First-principles data

r2SCAN run on Ir₄TiLa₂Si₃ (No. 115) finished: unscreened free-electron (Drude) plasma energy = 2.92 eV, minimum unscreened plasma energy over polarizations = 1.86 eV, position of the lowest plasmon resonance = 16.26 eV, solar absorptance of an opaque sample = 51 %, T_lum (film thickness 10 nm) = 26 %, width of the photon-energy range with hyperbolic dispersion = 0.00 eV